DFT results

crystal; space group; theory; result
O9 Sn1 Sr3 Zr2; P4/mmm, tetragonal; r²SCAN; "cell volume 210.4 Å³; number of formula units Z 1"
Li6 Ni1 Si3 Zn2; Imm2, orthorhombic; GGA-PBEsol; "cell volume 299.3 Å³; number of formula units Z 2; volume per atom 12.47 Å³"